cubic PbCs2Br6 (space group Fm-3m); HSEsol; volume of the conventional unit cell (36 atoms) 1296 Å³
triclinic Nd8PoO31As7F (space group P1); r2SCAN meta-GGA; volume of the conventional unit cell (Z = 1) 650.9 Å³; volume per atom 13.56 Å³
rhombohedral Sn2Na4Si3O12 (space group R-3c); r2SCAN meta-GGA; volume of the conventional unit cell (hexagonal axes, Z = 6) 1554 Å³; volume per atom 12.33 Å³
Cs2AuHgCl (space group P4/nmm); r2SCAN+rVV10; volume of the conventional unit cell (Z = 2) 372.5 Å³; volume per atom 37.25 Å³
triclinic C38H52N2O2 (space group P-1); rVV10; volume of the conventional unit cell 785.0 Å³; number of atoms in the cell 94; volume per atom 8.351 Å³
trigonal TcLi2O3F3 (space group P31m); r2SCAN meta-GGA; volume of the conventional unit cell (9 atoms) 94.41 Å³; volume per atom 10.49 Å³
trigonal Fe2TiK9F18 (space group P-3m1); PBE+U; volume of the conventional unit cell 578.1 Å³; number of formula units Z 1
orthorhombic BeZn2O3 (space group Imm2); r2SCAN+rVV10; volume of the conventional unit cell (12 atoms) 118.3 Å³
monoclinic Ga2AlRb3O6 (space group C2/m); CAM-B3LYP; volume of the conventional unit cell (24 atoms) 306.6 Å³
orthorhombic FePd (iron palladium) (space group Fddd); r2SCAN meta-GGA; volume of the conventional unit cell 220.1 Å³; number of formula units Z 8; volume per atom 13.76 Å³
Mo2Ru4IrAl (space group R-3m); MACE-MPA-0 (machine-learned potential); volume of the conventional unit cell (hexagonal axes, 24 atoms) 351.2 Å³
Pb2SrCl6 (space group I4/mmm); PET-OMAD-S (machine-learned potential); volume of the conventional unit cell (Z = 2) 572.5 Å³; volume per atom 31.81 Å³
trigonal Sn7In2 (space group P-31m); DFT (PBEsol); volume of the conventional unit cell 238.0 Å³; number of formula units Z 1
fcc gold; DFT (PBEsol); volume of the conventional unit cell 67.94 Å³; number of atoms in the cell 4
orthorhombic Au2TlRbI4 (space group I222); r2SCAN+rVV10; volume of the conventional unit cell (16 atoms) 608.6 Å³
orthorhombic Zn4NiZr (space group Cmcm); r2SCAN meta-GGA; volume of the conventional unit cell (24 atoms) 360.0 Å³; volume per atom 15.00 Å³
orthorhombic NiLa2CaO6 (space group Cmc21); r2SCAN+U; volume of the conventional unit cell 610.8 Å³; number of atoms in the cell 40
monoclinic SnThK2S4 (space group P2/m); DFT (PBEsol); volume of the conventional unit cell 218.0 Å³; number of formula units Z 1
O-form phosphoric anhydride; r2SCAN meta-GGA; volume of the conventional unit cell 708.4 Å³; number of atoms in the cell 56
orthorhombic Cr3W2Si (space group Amm2); HSEsol; volume of the conventional unit cell (Z = 2) 151.7 Å³
tetragonal AlSc2N3 (space group I-4m2); DFT (PBE); volume of the conventional unit cell (12 atoms) 158.5 Å³
orthorhombic MnTi2Si6 (space group C222); r2SCAN meta-GGA; volume of the conventional unit cell 239.4 Å³; number of formula units Z 2; volume per atom 13.30 Å³
Cu2C2N2TeSe (space group P3m1); r2SCAN meta-GGA; volume of the conventional unit cell 345.1 Å³; number of formula units Z 2
SC16 gallium monoarsenide; PBEsol+D3(BJ); volume of the conventional unit cell 328.8 Å³; number of atoms in the cell 16; volume per atom 20.55 Å³
rhombohedral CdSiBr6 (space group R-3); r2SCAN+D3(BJ)-ATM; volume of the conventional unit cell (hexagonal axes, 24 atoms) 640.4 Å³; volume per atom 26.69 Å³
cubic Sn4LaBa3O12 (space group Im-3m); r2SCAN meta-GGA; volume of the conventional unit cell (40 atoms) 575.6 Å³
tetragonal PtTi2 (space group I4/mmm); DFT-LDA; volume of the conventional unit cell 90.44 Å³; number of formula units Z 2; volume per atom 15.07 Å³
tetragonal SnCdMg2O4 (space group P4mm); DFT (PBE); volume of the conventional unit cell (8 atoms) 122.0 Å³; volume per atom 15.25 Å³
cubic Mo7Ge (space group Pm-3); DFT (PBEsol); volume of the conventional unit cell 121.8 Å³; number of formula units Z 1
hexagonal ReP2 (space group P63/mmc); DFT (PBEsol); volume of the conventional unit cell (Z = 2) 92.43 Å³; volume per atom 15.40 Å³
cubic Au2Si (space group Fm-3m); HSE06 hybrid DFT; volume of the conventional unit cell 215.3 Å³; number of formula units Z 4
hexagonal TiSe2 (titanium(IV) selenide) (space group P63mc); r2SCAN+D3(BJ); volume of the conventional unit cell 133.1 Å³; number of formula units Z 2